Computed values

Calculations on tetragonal thallium indium ditelluride (I4/mcm) (temperature: 600, bands: hse06, carriers: electrons, doping: 19) with AMSET without the carriers' screening of phonons (r2SCAN's bands fitted to HSE06's, with spin-orbit coupling) yield a Seebeck coefficient calculated with AMSET at 600 K and an electron concentration of 10¹⁹ cm⁻³ of -389 μV K⁻¹, a (S²σ)_max (n-type, T = 600 K, AMSET) of 18.1 μW/(cm K²), a peak n-type thermoelectric power factor S²σ at 600 K along the most favorable axis, from AMSET of 24.4 μW/(cm K²), an AMSET n-type PF_best/PF_worst at 600 K and the optimal doping for the best axis of 1.6 and a peak n-type ZT at 600 K with an assumed lattice thermal conductivity of 0.68.
With AMSET without the carriers' screening of phonons (r2SCAN's bands fitted to HSE06's, with spin-orbit coupling), we obtain for In2Se3 (diindium triselenide) (Cc) (temperature: 600, bands: hse06, carriers: electrons, doping: 19) a Seebeck coefficient calculated with AMSET at 600 K and an electron concentration of 10¹⁹ cm⁻³ of -422 μV K⁻¹, a (S²σ)_max (n-type, T = 600 K, AMSET) of 13.5 μW/(cm K²), a peak n-type thermoelectric power factor S²σ at 600 K along the most favorable axis, from AMSET of 19.3 μW/(cm K²), an AMSET n-type PF_best/PF_worst at 600 K and the optimal doping for the best axis of 4.4 and a peak n-type ZT at 600 K with an assumed lattice thermal conductivity of 0.52.